Simulation summary

formula; symmetry; theory; opaque-surface solar absorptance α_sol [%]; visible transmittance T_vis at a film thickness of 10 nm [%]; ⟨ε2^inter⟩ (800–2500 nm)
Cu1 In1 Zr1; F-43m, cubic; r²SCAN; 50; 22; 23